First-principles data

r²SCAN predicts that Rb2YScSe4 [P2/m] has a lowest optical phonon frequency at Γ (imaginary shown as negative) of 59.47 cm⁻¹, an orientationally averaged electronic relative permittivity εr,∞ of 5.298 and an isotropically averaged refractive index n(λ → ∞) of 2.302.
r2SCAN and r2SCAN+rVV10 gives Sr(OH)2·H2O [Pmc21] a largest electro-optic tensor element rij of 0.59 pm/V, a (n³r)_max of 2.44 pm/V and a max. EO figure of merit n³r/εr (εr parallel to the field) of 0.36 pm/V.
r²SCAN gives wurtzite-stannite Cu2MgSiSe4 a 11 component of the elastic stiffness tensor in Voigt notation of 102 GPa, a 12 component of the elastic stiffness tensor in Voigt notation of 51.2 GPa, a 13 component of the elastic stiffness tensor in Voigt notation of 42.4 GPa, a 22 component of the elastic stiffness tensor in Voigt notation of 97.4 GPa, a 23 component of the elastic stiffness tensor in Voigt notation of 40.7 GPa and a 33 component of the elastic stiffness tensor in Voigt notation of 120 GPa.
r²SCAN predicts that ScNiSn [P-62m] has a calculated bandgap energy of 0.0 eV.
r²SCAN gives KZnSF [P63mc] a me* in the ab plane of 0.23 m0 and a me* along c of 0.71 m0.
r2SCAN+rVV10 gives HfSnS4 [P2/m] (at T = 600 K) a median free path ℓ of the phonons that carry heat of 22 nm, a v_median of heat-carrying phonons of 2.7 km/s and a median lifetime of heat-carrying phonons of 10 ps.
r²SCAN predicts that SrY4Si3O13 [P63] has a main component Vzz of the EFG tensor at Sr of -5.37 ×10²¹ V/m², a η of the EFG at Sr of 0.00, a magnitude of the Sr quadrupole coupling constant of 39.6 MHz, a highest-frequency Sr NQR line of 6.60 MHz, a main component Vzz of the EFG tensor at Si of 0.90 ×10²¹ V/m² and a η of the EFG at Si of 0.92.
r2SCAN+U gives Bi2Fe2O7 [Fd-3m] a formation energy from the elements of -1.3 eV per atom.
HSE06+SOC predicts that electrons as charge carriers in Pb9TiO11 [P4] has a thermoelectric power (TEP) at 600 K with doping of 1e+18 per cubic centimetre of -528 μV K⁻¹, a thermoelectric power (TEP) at 600 K with doping of 1e+19 per cubic centimetre of -334 μV K⁻¹, a thermoelectric power (TEP) at 600 K with doping of 1e+20 per cubic centimetre of -162 μV K⁻¹ and a thermoelectric power (TEP) at 600 K with doping of 1e+21 per cubic centimetre of -52 μV K⁻¹.
r2SCAN+rVV10 with HSE06 band edges predicts that Ga_Ge in Ge4TeSe3 [R3m] (9b lattice site, (x, y, z) = (0.16, 0.84, 0.33), growth limit where this defect forms most easily) (remark: further charges may be stable) has a formation energy for EF in the middle of the band gap of 0.67 eV.
r2SCAN+rVV10 predicts that Al0.58Mg0.21Ti0.21O1.5 glass (remark: a learned potential made the glass) has a harmonic cV at 500 K of 0.967 J/g·K and a harmonic cV at 600 K of 1.01 J/g·K.
TM gives the (010) surface of TaV2N [C2/m] (6.5 Å film) a work function φ of 4.4 eV.
r²SCAN gives Sr3Cu2Si4 [C2/m] an average interband ε₂ between 800 and 2500 nm of 14.
r2SCAN shifted to the HSE06 gap gives stetindite (cerium(IV) silicate) a direct optical absorption onset E_onset at 1 μm⁻¹ of 3.23 eV, a calculated blueshift of the absorption onset from the bandgap of 0.04 eV, a direct optical absorption onset E_onset at 10 μm⁻¹ of 3.29 eV, an α_direct at λ = 589 nm of 0.00 per μm and a theoretical maximum power conversion efficiency of a 0.5 μm thick solar cell from direct absorption of 2.6 %.
r2SCAN+U+rVV10 predicts that TiW2O6 [P42/mnm] has a maximum local magnetic moment of 0.91 μB and a Js of 0.00 T.
r²SCAN predicts that Zn3(BO3)(PO4) (zinc borate phosphate) [Cm] (remark: signs depend on the cell's orientation) has an e11 of 0.25 C/m2, an e12 of 0.15 C/m2, an e13 of 0.03 C/m2, an e15 of -0.78 C/m2, an e24 of 0.31 C/m2 and an e26 of 0.09 C/m2.
r²SCAN gives Ca2CeZrAs4 [P2/m] a main component Vzz of the EFG tensor at Zr of -1.90 ×10²¹ V/m², a η of the EFG at Zr of 0.39, a magnitude of the Zr quadrupole coupling constant of 8.07 MHz and a highest-frequency Zr NQR line of 2.35 MHz.
r2SCAN+SOC predicts that Ag2TiTeO6 [R3] (remark: The undoped crystal's own electrons and holes change the coefficient by 10 μV/K or more up to 10¹⁸ per cm³ at 900 K, and the second set's often at heavier doping and lower temperature too. Those values hang on the gap, and on giving electrons and holes the same relaxation time. r2SCAN usually makes a gap too narrow. HSE06 gives these bands a gap of 2.41 eV) has a relaxation-time-normalized electrical conductivity of the undoped crystal parallel to the a axis at 900 K of 0.0094 ×10¹⁸ per Ω m s and an undoped conductivity σ along lattice vector c divided by scattering time τ at 900 K of 0.0031 ×10¹⁸ per Ω m s.
r2SCAN+SOC predicts that hole transport in B2S2O9 [C2] has a thermoelectric power (TEP) at 900 K with doping of 1e+18 per cubic centimetre of 851 μV K⁻¹, a thermoelectric power (TEP) at 900 K with doping of 1e+19 per cubic centimetre of 652 μV K⁻¹, a thermoelectric power (TEP) at 900 K with doping of 1e+20 per cubic centimetre of 454 μV K⁻¹ and a thermoelectric power (TEP) at 900 K with doping of 1e+21 per cubic centimetre of 258 μV K⁻¹.
r2SCAN with HSE06 band edges gives Li_Ca in heidornite (Na2Ca3B5O8(SO4)2(OH)2Cl) (4e Wyckoff site, (x, y, z) = (0, 0.39, 0.25)) (remark: further charges may be stable) a full width at half maximum of the emission band at 300 K for electron capture at charge 0 of 0.98 eV.
HSE predicts that a (110) slab of Fe5Pt2PdNi2 [P4/mmm] (d_slab = 5.6 Å) has a net magnetization of 1.9 μ_B/atom.
r²SCAN predicts that Pu2RuPb [P4/mmm] has a free-carrier plasma frequency of 2.18 eV, a √⟨v_F²⟩ of 2.25 ×10⁵ m/s, a ρ0λ product of 27.2 ×10⁻¹⁶ Ω m², a smallest principal plasma frequency of 1.70 eV, a largest principal plasma frequency of 2.39 eV and a figure of merit ρλ along the optimal transport axis of 23.0 ×10⁻¹⁶ Ω m².
PET-MAD-S 1.6+D3(BJ) (machine-learned potential) gives ScB4Sb5 [I-4] a lowest optical phonon frequency at Γ (imaginary shown as negative) of 64.55 cm⁻¹.
HSE predicts that RbPrSe2 [R-3m] has an optical permittivity ε_opt of 4.86, a refr. index of 2.21, a refractive index anisotropy (Δn) of 0.269, a reflectivity below the band gap of 0.141 and an optical polarizability of 17.6 Å³ per formula unit.
rev-vdW-DF2 gives ZrPt2Ag [P4/mmm] (remark: doubtful: it includes the strain energy of another functional's geometry) a formation energy from the elements of -0.7 eV per atom.
r2SCAN+rVV10 predicts that GeSeS [P21/c] has a formation energy from the elements of -0.3 eV per atom.
r2SCAN+rVV10 predicts that a (10-11) slab of RbCeTe2 [R-3m] (terminated by half a layer of Rb, with Te beneath) has an occupied surface-state level above the bulk VBM of 0.14 eV and a mean in-plane tensile surface stress of 0.3 N/m.
r²SCAN gives FeNi8Ga3 [P4/mmm] a formation energy from the elements of -0.3 eV per atom.
r2SCAN+rVV10 gives Ba2PdPH [P21/m] a H 1s orbital occupancy per atom of 1.4 and an occupied H 1s band center relative to the valence band maximum of -4.73 eV.
r²SCAN predicts that Ti3VNi2 [Pmma] has a Ti 3d partial density of states at the Fermi level per eV per Ti atom of 0.97, a V 3d partial density of states at the Fermi level per eV per V atom of 0.63 and a Ni 3d partial density of states at the Fermi level per eV per Ni atom of 0.44.
r²SCAN gives BiAlGeO5 [Pbam] a magnitude of the Al quadrupole coupling constant of 2.61 MHz, a highest-frequency Al NQR line of 0.727 MHz, a main component Vzz of the EFG tensor at Ge of 3.12 ×10²¹ V/m², a η of the EFG at Ge of 0.46, a magnitude of the Ge quadrupole coupling constant of 14.8 MHz and a highest-frequency Ge NQR line of 2.42 MHz.
r2SCAN+U predicts that InVO3 [Cc] has a bulk modulus B of 190 GPa.